Computed values

| Formula | Space group | System | Theory | Result |
|---|---|---|---|---|
| SrCoN3 | C2/m | at 300 K | r2SCAN | median free path ℓ of the phonons that carry heat 16 nm |
| LaCu4 | No. 119 | - | r2SCAN | ħω_p 1.84 eV; Fermi velocity vF (rms) 2.29 ×10⁵ m/s; interconnect figure of merit ρλ 35.7 ×10⁻¹⁶ Ω m²; minimum unscreened plasma frequency 1.82 eV; ωp,max 1.88 eV; ρ × λ (best axis) 32.9 ×10⁻¹⁶ Ω m² |
| CsRbCu2SSe | Amm2 | - | HSE06 | calculated band gap 2.66 eV |
| PbDyCuSe3 | No. 62 | - | r2SCAN | ⟨V_Bader⟩(Pb) 24.8 Å3; ⟨V_Bader⟩(Dy) 16.1 Å3; ⟨V_Bader⟩(Cu) 14.2 Å3; ⟨V_Bader⟩(Se) 30.2 Å3 |